At the r2SCAN meta-GGA level, Be4TeO7 in F-43m (remark: without LO-TO splitting) shows a highest zone-center phonon frequency of 987 cm-1.

According to r2SCAN+SOC, holes in AlOCl in Pmmn has a Seebeck coefficient at 300 K (doping 1e+18 per cm³) of 682 μV/K, a Seebeck coefficient at 300 K (doping 1e+19 per cm³) of 484 μV/K, a Seebeck coefficient at 300 K (doping 1e+20 per cm³) of 288 μV/K and a Seebeck coefficient at 300 K (doping 1e+21 per cm³) of 104 μV/K.

According to r2SCAN+rVV10, BrSbSr$_{4}$Te$_{2}$ in I4/mmm, No. 139 has an electron mass (in the ab plane) of 0.36 m_e and an electron mass (along c) of 0.39 m_e.

At the r2SCAN meta-GGA level, CdMo6Se8 in R-3 shows an interband ε2 (0.5 eV) of 15, an interband ε2 (0.75 eV) of 7.1, an interband ε2 (1 eV) of 5.9, an interband ε2 (1.25 eV) of 7.9, an interband ε2 (1.5 eV) of 8.8 and an interband ε2 (2 eV) of 12.

According to PET-MAD-S 1.6 (machine-learned potential), AgSn2Sb in P2/m (P2/m order with 67% unlike pairs) has a volume of 26.5 Å³/atom.

According to HSE06 hybrid DFT, alpha-quartz silica in P3$_{2}$21, No. 154 has a lowest optical phonon at the zone centre (negative if imaginary) of 120.4 cm⁻¹.

According to r2SCAN+SOC, Ba$_{2}$Cu$_{2}$F$_{2}$SSe in P4mm, No. 99 has a r2SCAN gap with the coupling of 1.77 eV.

According to r2SCAN meta-GGA, GeLaNRh$_{2}$ in Cmcm, No. 63 has an elastic constant (C44) of 47.5 GPa, an elastic constant (C55) of 81.0 GPa and an elastic constant (C66) of 62.6 GPa.

At the MS2 level, zinc tungstate in P2/c, No. 13 shows an isotropic shear modulus of 53.3 GPa, an isotropic Young's modulus of 144 GPa, an isotropic Poisson's ratio of 0.348, an elastic constant C11 of 237 GPa, an elastic constant C12 of 112 GPa and an elastic constant C13 of 125 GPa.

According to HSE06 hybrid DFT, CGeSi$_{3}$Sn$_{5}$ in Cm, No. 8 (at a pressure of 0.5 GPa) has a density of states within about 0.2 eV of the Fermi level of 0.027 states/eV per atom.

According to r2SCAN meta-GGA, CaP$_{4}$Si$_{2}$Sr in I$\bar{4}$, No. 82 (remark: elastically unstable) has a density of 2.86 g/cm³.

At the DFT-LDA level, Mn$_{2}$S$_{6}$Ti in C2/m, No. 12 (at a pressure of 1 GPa) shows a density of states within about 0.2 eV of the Fermi level of 0.398 states/eV per atom, a spin polarisation near the Fermi level of -24.19 % and a largest spin moment on one atom of 2.591 μB.

According to r2SCAN meta-GGA, OsSi$_{3}$Sm in I4mm, No. 107 has a states at the Fermi level of 0.35 per eV per atom.

According to GGA-PBEsol, an AgAuK$_{2}$S$_{2}$(0 1 0) slab in C2/m, No. 12 (slab thickness = 9.5 Å) has a theoretical smallest direct gap of 2.029 eV.

According to r2SCAN meta-GGA, Bi$_{4}$Se$_{5}$ in P2$_{1}$/m, No. 11 has a net magnetic moment of 0.00 μB/atom.

According to r2SCAN meta-GGA, NiSn in Pbam, No. 55 has an elastic constant (C44) of 66.2 GPa, an elastic constant (C55) of 73.5 GPa and an elastic constant (C66) of 44.8 GPa.